Calculated properties

According to r2SCAN+rVV10 with HSE06 band edges, the point defect Bi_In in Ba2BiInS5 (space group Cmc21) (remark: further charges may be stable) has a PL band width W(300 K) for electron capture by the +1 state of 0.32 eV.

According to r2SCAN with HSE06 band edges, the point defect Ti_In in ZnInGaO4 (space group R3m) (remark: further charges may be stable) has an emission bandwidth at 300 K for hole capture by a center of charge 0 of 0.56 eV.

According to r2SCAN+rVV10 with HSE06 band edges, a native vanadium interstitial in V2O5 (space group C2/m) (remark: further charges may be stable) has a PL band width W(300 K) for electron capture by the +4 state of 0.39 eV.

According to r2SCAN with HSE06 band edges, Si on B's site in Bi3(TeO6)(BO3) (space group P63) has an emission bandwidth at 300 K for hole capture by a center of charge -1 of 0.77 eV.

According to r2SCAN with HSE06 band edges, the point defect V_Be in Zn3BeSe4 (space group P-43m) has a PL band width W(300 K) for electron capture by the -1 state of 0.35 eV.

According to r2SCAN with HSE06 band edges, the point defect V_Mg in diopside (CaMgSi2O6) (remark: further charges may be stable) has a PL band width W(300 K) for electron capture by the -1 state of 0.83 eV.

At the r2SCAN with HSE06 band edges level, the point defect V_Cl in Suzuki phase Na6CdCl8 (site 24e at 0.24 0 0) (remark: further charges may be stable) shows an emission bandwidth at 300 K for hole capture by a center of charge -1 of 0.71 eV.

At the DFT-HSE06 level, the point defect Zn_C in 4H-SiC (space group P63mc) (site 2b at 1/3 2/3 0.44) (remark: further charges may be stable) shows an emission bandwidth at 300 K for hole capture by a center of charge 0 of 0.40 eV.

At the r2SCAN with HSE06 band edges level, the point defect Ti_Pb in PbTi3O7 (space group P21/m) (remark: further charges may be stable) shows an emission bandwidth at 300 K for hole capture by a center of charge +1 of 0.66 eV.

At the r2SCAN+rVV10 with HSE06 band edges level, the point defect Sn_In in CuMgInTe3 (space group Cm) shows an emission bandwidth at 300 K for hole capture by a center of charge 0 of 0.24 eV.

At the r2SCAN with HSE06 band edges level, the point defect N_O in triclinic SmBO3 (site 2i at 0.38 0.83 0.8) shows a PL band width W(300 K) for electron capture by the 0 state of 0.76 eV.

At the r2SCAN with HSE06 band edges level, the point defect Mg_Ge in zinc-blende Ge0.5Si0.5 shows a PL band width W(300 K) for electron capture by the 0 state of 0.18 eV.

According to r2SCAN with HSE06 band edges, interstitial Mg in corundum-type Mg4Ta2O9 (space group P-3c1) (remark: further charges may be stable) has an emission bandwidth at 300 K for hole capture by a center of charge +1 of 0.77 eV.

At the r2SCAN+rVV10 with HSE06 band edges level, the point defect Tb_Tl in Rb3Tl2I5 (space group C2/m) (remark: further charges may be stable) shows an emission bandwidth at 300 K for hole capture by a center of charge +1 of 0.37 eV.

At the r2SCAN with HSE06 band edges level, the point defect P_S in tetragonal Al2S3 (site 16h at 0 0.02 0.41) (remark: further charges may be stable) shows a PL band width W(300 K) for electron capture by the 0 state of 0.50 eV.

According to r2SCAN with HSE06 band edges, the point defect O_Se in Ag2PSe3 (space group P212121) (site 4a at 0.24 0.2 0.79) has an emission bandwidth at 300 K for hole capture by a center of charge -2 of 0.35 eV.

At the r2SCAN with HSE06 band edges level, the point defect Gd_Ac in TmAcWO6 (space group P312) (remark: further charges may be stable) shows a PL band width W(300 K) for electron capture by the +1 state of 0.72 eV.

According to r2SCAN with HSE06 band edges, the point defect C_O in Hf2ON2 (space group P1) (site 1a at 0.22 0.74 0.21) (remark: further charges may be stable) has a PL band width W(300 K) for electron capture by the -1 state of 0.49 eV.

At the r2SCAN with HSE06 band edges level, the point defect C_N in Sr5Ti2N6 (space group C2/c) (site 8f at 0.21 0.1 0.43) shows a PL band width W(300 K) for electron capture by the 0 state of 0.47 eV.

According to r2SCAN with HSE06 band edges, the point defect O_i in Nb2P4O15 (space group P21) (remark: further charges may be stable) has a PL band width W(300 K) for electron capture by the +1 state of 0.90 eV.

According to r2SCAN with HSE06 band edges, the point defect Zr_Y in Y(CN2)F (space group P21/m) has an emission bandwidth at 300 K for hole capture by a center of charge 0 of 0.62 eV.

According to r2SCAN with HSE06 band edges, the point defect C_Zr in polar orthorhombic ZrO2 (remark: further charges may be stable) has a PL band width W(300 K) for electron capture by the +1 state of 0.68 eV.

At the r2SCAN with HSE06 band edges level, the point defect Sn_Bi in Bi2O2(SO4) (space group C2/c) shows a PL band width W(300 K) for electron capture by the 0 state of 0.69 eV.

At the r2SCAN with HSE06 band edges level, the point defect Sb_Te in CaTiTeO6 (space group P312) (remark: further charges may be stable) shows a PL band width W(300 K) for electron capture by the 0 state of 0.71 eV.